DFT results

According to r2SCAN meta-GGA, monoclinic Mg8In2Bi in C2/m has a width of the photon-energy range with hyperbolic dispersion of 0.00 eV and an average interband dielectric loss factor ε″ over the 800–2500 nm band of 65.

According to r2SCAN meta-GGA, monoclinic Ca2Mg3In2 in C2/m has a width of the photon-energy range with hyperbolic dispersion of 0.00 eV and an average interband dielectric loss factor ε″ over the 800–2500 nm band of 37.

According to r2SCAN meta-GGA, orthorhombic MgAu2Al3 in Pmc21 has a width of the photon-energy range with hyperbolic dispersion of 0.00 eV and an average interband dielectric loss factor ε″ over the 800–2500 nm band of 50.

At the r2SCAN meta-GGA level, tetragonal Sr2AgZn in P4/mmm shows a width of the photon-energy range with hyperbolic dispersion of 0.00 eV and an average interband dielectric loss factor ε″ over the 800–2500 nm band of 20.

At the r2SCAN meta-GGA level, orthorhombic La3PtAg2 in Cmmm shows a width of the photon-energy range with hyperbolic dispersion of 0.00 eV and an average interband dielectric loss factor ε″ over the 800–2500 nm band of 29.

According to r2SCAN meta-GGA, tetragonal Zr4ZnSi in P4/mcc has a width of the photon-energy range with hyperbolic dispersion of 0.00 eV and an average interband dielectric loss factor ε″ over the 800–2500 nm band of 39.

At the r2SCAN meta-GGA level, orthorhombic YGe2 in Cmmm shows a width of the photon-energy range with hyperbolic dispersion of 0.00 eV and an average interband dielectric loss factor ε″ over the 800–2500 nm band of 45.

At the r²SCAN+rVV10 level, orthorhombic SrAg2TeSe4 in Imma shows a width of the photon-energy range with hyperbolic dispersion of 0.00 eV and an average interband dielectric loss factor ε″ over the 800–2500 nm band of 23.